Calculated properties

FeNi5P (space group P4/mmm) by r²SCAN -> theoretical density 8.05 g/cc, decomposition energy (negative if stable) 10 meV per atom, crystal binding energy relative to isolated atoms 4.77 eV atom⁻¹, electronic density of states at the Fermi level N(E_F) 0.24 per eV per atom
Cu6AlGe (space group Pmm2) by r²SCAN -> theoretical density 8.18 g/cc, decomposition energy (negative if stable) 16 meV per atom, crystal binding energy relative to isolated atoms 3.94 eV atom⁻¹, electronic density of states at the Fermi level N(E_F) 0.28 per eV per atom
rutile VO2 (space group P42/mnm) by GGA-PBEsol -> theoretical density 4.78 g/cc, decomposition energy (negative if stable) -9 meV per atom, electronic density of states at the Fermi level N(E_F) 0.49 per eV per atom; vs measured: density 4.65 g/cm³ (C4 (rutile type))
Y12Ru3In2 (space group I4/mmm) by r²SCAN -> theoretical density 5.68 g/cc
As2TeSe2 (space group C2/m) by vdW-DF3-opt2 -> theoretical density 5.70 g/cc, decomposition energy (negative if stable) 3 meV per atom
SnCd2ZnO4 (space group Imma) by r²SCAN -> theoretical density 7.345 g/cc, average distance from each atom to its closest neighbor 2.172 Å, a 6.766 Å, lattice parameter b 6.778 Å, lattice parameter c 9.325 Å, ⟨d_NN⟩ (Sn site, 6-fold coordination) 2.445 Å
Mg3Pd (space group P63/mmc) by r²SCAN -> theoretical density 3.84 g/cc, decomposition energy (negative if stable) 26 meV per atom, crystal binding energy relative to isolated atoms 2.70 eV atom⁻¹, electronic density of states at the Fermi level N(E_F) 0.46 per eV per atom
RhP2 (space group Pbca) by r²SCAN -> theoretical density 6.09 g/cc, decomposition energy (negative if stable) 22 meV per atom, crystal binding energy relative to isolated atoms 4.79 eV atom⁻¹; vs measured: RhP2 (arsenopyrite, P21/c): density 6.12 g/cm³ (298 K)
Rb3Sc8S12 (space group P2/m) by r²SCAN -> theoretical density 3.16 g/cc, crystal binding energy relative to isolated atoms 5.11 eV atom⁻¹, electronic density of states at the Fermi level N(E_F) 0.297 per eV per atom
amorphous Ti73Al27 oxide by r²SCAN+rVV10 (remark: a learned potential made the glass) -> density (d) 3.783 g/cc, Young's modulus 130.738 GPa, mean cationic coordination number ⟨CN⟩ 5.412, average distance between bonded atoms 1.914 Å, ΔE_f -3.266 eV atom⁻¹
3R-MoSe2 (space group R3m) by r²SCAN+rVV10 -> theoretical density 6.81 g/cc, decomposition energy (negative if stable) -235 meV per atom, crystal binding energy relative to isolated atoms 4.56 eV atom⁻¹; vs measured: MoSe2 (2H, P63/mmc): density 6.9 g/cm³; MoSe2 (P63/mmc): cohesive energy 4.55 eV per atom (heats of formation)
Ruddlesden-Popper Sr3Hf2O7 (space group Cmc21) by r²SCAN -> theoretical density 6.95 g/cc, decomposition energy (negative if stable) 6 meV per atom, crystal binding energy relative to isolated atoms 6.71 eV atom⁻¹